Simulation summary

crystal; symmetry; system; theory; E_vac − EF [eV]
Sn2Cu2Pd; P-6m2, No. 187; (11-20) facet, thickness t = 8.8 Å; SOGGA; 4.55
Co3BeAl2; P4/mmm; (102) surface, no spin; r²SCAN; 4.72
Sc2IrCoGa4; Amm2; (010) surface, 10.2 Å film; HISS; 4.46
Fe2LaP2; I4/mmm, No. 139; (001) facet, top layer P, then 2 Fe; r²SCAN; 5.41